[r2SCAN+U+rVV10 shifted to the HSE06 gap] K2MnCl5 in I4mm: static refractive index n(0) = 1.85, ion-clamped dielectric constant = 3.42, real part of the complex refractive index at 589 nm = 2.42, birefringence Δn at long wavelengths = 0.224, birefringence at 589 nm = 0.609, absorption threshold for vertical transitions at α = 1 μm⁻¹ = 2.15 eV
[r2SCAN+U shifted to the HSE06 gap] Na2Ni5O10 in P-1, No. 2: static refractive index n(0) = 2.59, ion-clamped dielectric constant = 6.69, real part of the complex refractive index at 589 nm = 3.41, birefringence Δn at long wavelengths = 0.688, birefringence at 589 nm = 1.814, absorption threshold for vertical transitions at α = 1 μm⁻¹ = 1.99 eV
[r2SCAN+U shifted to the HSE06 gap] Li2Mn3O8Zn in P2_13, No. 198: static refractive index n(0) = 2.25, ion-clamped dielectric constant = 5.08, real part of the complex refractive index at 589 nm = 2.35, Abbe number = 17, absorption threshold for vertical transitions at α = 1 μm⁻¹ = 3.74 eV, calculated optical absorption onset relative to E_g = 0.26 eV
[r2SCAN shifted to the HSE06 gap] DyTa7O19 in P-6c2: static refractive index n(0) = 2.15, ion-clamped dielectric constant = 4.63, real part of the complex refractive index at 589 nm = 2.21, birefringence Δn at long wavelengths = 0.060, birefringence at 589 nm = 0.071, Abbe number = 30
[r2SCAN+rVV10 shifted to the HSE06 gap] AgDyRaTe3 in Cmcm, No. 63: static refractive index n(0) = 2.78, ion-clamped dielectric constant = 7.75, real part of the complex refractive index at 589 nm = 3.14, birefringence Δn at long wavelengths = 0.080, birefringence at 589 nm = 0.047, absorption threshold for vertical transitions at α = 1 μm⁻¹ = 1.84 eV
[r2SCAN+rVV10 shifted to the HSE06 gap] Cl8Cs2Th in C2/m, No. 12: static refractive index n(0) = 1.71, ion-clamped dielectric constant = 2.92, real part of the complex refractive index at 589 nm = 1.74, birefringence Δn at long wavelengths = 0.248, birefringence at 589 nm = 0.290, Abbe number = 28
[r2SCAN+rVV10 shifted to the HSE06 gap] C30H18N6 in P-1, No. 2: static refractive index n(0) = 1.92, ion-clamped dielectric constant = 3.70, real part of the complex refractive index at 589 nm = 2.04, birefringence Δn at long wavelengths = 0.599, birefringence at 589 nm = 0.743, Abbe number = 8.1
[r2SCAN shifted to the HSE06 gap + spin-orbit coupling] Bi2Se3 in C2/m: static refractive index n(0) = 4.20, ion-clamped dielectric constant = 17.6, real part of the complex refractive index at 589 nm = 4.29, birefringence Δn at long wavelengths = 0.605, birefringence at 589 nm = 1.854, absorption threshold for vertical transitions at α = 1 μm⁻¹ = 0.75 eV; vs experimental value: Bi2Se3 (R-3m): electronic permittivity 29 (in the basal plane, 298 K, from oscillator fit, free-carrier term separated, infrared reflectance)
[r2SCAN+rVV10 shifted to the HSE06 gap] NaZn2(SO3)2(OH)·H2O in P-1: static refractive index n(0) = 1.69, ion-clamped dielectric constant = 2.87, real part of the complex refractive index at 589 nm = 1.71, birefringence Δn at long wavelengths = 0.092, birefringence at 589 nm = 0.097, Abbe number = 52
[r2SCAN+rVV10 shifted to the HSE06 gap] C7H5NdO7S in P-1: static refractive index n(0) = 1.80, ion-clamped dielectric constant = 3.23, real part of the complex refractive index at 589 nm = 1.84, birefringence Δn at long wavelengths = 0.313, birefringence at 589 nm = 0.359, Abbe number = 24
[r2SCAN shifted to the HSE06 gap] monoclinic LuAM: static refractive index n(0) = 1.84, ion-clamped dielectric constant = 3.38, real part of the complex refractive index at 589 nm = 1.86, birefringence Δn at long wavelengths = 0.020, birefringence at 589 nm = 0.021, Abbe number = 53
[r2SCAN+U shifted to the HSE06 gap] Fe3MgO13P3 in P2_1/m, No. 11: static refractive index n(0) = 1.82, ion-clamped dielectric constant = 3.32, real part of the complex refractive index at 589 nm = 1.88, birefringence Δn at long wavelengths = 0.053, birefringence at 589 nm = 0.065, Abbe number = 19
[r2SCAN+rVV10 shifted to the HSE06 gap] C18H13ClN2O2 in P-1, No. 2: static refractive index n(0) = 1.99, ion-clamped dielectric constant = 3.97, real part of the complex refractive index at 589 nm = 2.21, birefringence Δn at long wavelengths = 0.738, birefringence at 589 nm = 1.121, absorption threshold for vertical transitions at α = 1 μm⁻¹ = 2.58 eV
[r2SCAN shifted to the HSE06 gap] BBaNaS3 in C2/m, No. 12: static refractive index n(0) = 2.08, ion-clamped dielectric constant = 4.31, real part of the complex refractive index at 589 nm = 2.15, birefringence Δn at long wavelengths = 0.230, birefringence at 589 nm = 0.271, Abbe number = 19
[r2SCAN+rVV10 shifted to the HSE06 gap] AgSeTeY in Cmm2, No. 35: static refractive index n(0) = 2.95, ion-clamped dielectric constant = 8.70, real part of the complex refractive index at 589 nm = 3.49, birefringence Δn at long wavelengths = 0.078, birefringence at 589 nm = 0.180, absorption threshold for vertical transitions at α = 1 μm⁻¹ = 1.90 eV
[r2SCAN+rVV10 shifted to the HSE06 gap] KNaPbS2 in C2/m, No. 12: static refractive index n(0) = 2.18, ion-clamped dielectric constant = 4.77, real part of the complex refractive index at 589 nm = 2.36, birefringence Δn at long wavelengths = 0.136, birefringence at 589 nm = 0.197, absorption threshold for vertical transitions at α = 1 μm⁻¹ = 2.54 eV
[r2SCAN shifted to the HSE06 gap] Ba4LiNp3O12 in Im-3m, No. 229: static refractive index n(0) = 2.00, ion-clamped dielectric constant = 4.01, real part of the complex refractive index at 589 nm = 2.06, Abbe number = 18, absorption threshold for vertical transitions at α = 1 μm⁻¹ = 3.06 eV, calculated optical absorption onset relative to E_g = 0.00 eV
[r2SCAN shifted to the HSE06 gap] GdLuO3 in Pnma, No. 62: static refractive index n(0) = 1.98, ion-clamped dielectric constant = 3.93, real part of the complex refractive index at 589 nm = 2.01, birefringence Δn at long wavelengths = 0.050, birefringence at 589 nm = 0.053, Abbe number = 50
[r2SCAN+U shifted to the HSE06 gap] F8Mn2Pb in I-42m, No. 121: static refractive index n(0) = 1.69, ion-clamped dielectric constant = 2.85, real part of the complex refractive index at 589 nm = 1.72, birefringence Δn at long wavelengths = 0.053, birefringence at 589 nm = 0.053, Abbe number = 25
[r2SCAN+rVV10 shifted to the HSE06 gap] CeLaRb2Te4 in P2/m, No. 10: static refractive index n(0) = 2.28, ion-clamped dielectric constant = 5.18, real part of the complex refractive index at 589 nm = 2.42, birefringence Δn at long wavelengths = 0.125, birefringence at 589 nm = 0.174, absorption threshold for vertical transitions at α = 1 μm⁻¹ = 3.25 eV
[r2SCAN shifted to the HSE06 gap] silver hexafluorosilicate (Ag2SiF6) in C2/m, No. 12: static refractive index n(0) = 1.54, ion-clamped dielectric constant = 2.36, real part of the complex refractive index at 589 nm = 1.55, birefringence Δn at long wavelengths = 0.018, birefringence at 589 nm = 0.020, Abbe number = 71
[r2SCAN+U shifted to the HSE06 gap] Cl2CrF2Na2 in P-1, No. 2: static refractive index n(0) = 1.57, ion-clamped dielectric constant = 2.47, real part of the complex refractive index at 589 nm = 1.59, birefringence Δn at long wavelengths = 0.075, birefringence at 589 nm = 0.083, Abbe number = 47
[r2SCAN shifted to the HSE06 gap] AgCuF6Li in C2/c, No. 15: static refractive index n(0) = 1.96, ion-clamped dielectric constant = 3.84, real part of the complex refractive index at 589 nm = 2.18, birefringence Δn at long wavelengths = 0.167, birefringence at 589 nm = 0.251, absorption threshold for vertical transitions at α = 1 μm⁻¹ = 2.75 eV
[r2SCAN+U shifted to the HSE06 gap] CeCoCr2O8 in Cm: static refractive index n(0) = 2.26, ion-clamped dielectric constant = 5.09, real part of the complex refractive index at 589 nm = 2.79, birefringence Δn at long wavelengths = 0.215, birefringence at 589 nm = 0.636, absorption threshold for vertical transitions at α = 1 μm⁻¹ = 1.91 eV